Computed values

1. alpha-MoMnO4: r²SCAN with the gap of HSE06, with independent particles film extinction coefficient at 365 nm 0.08, refractive index n of the film at 365 nm 2.58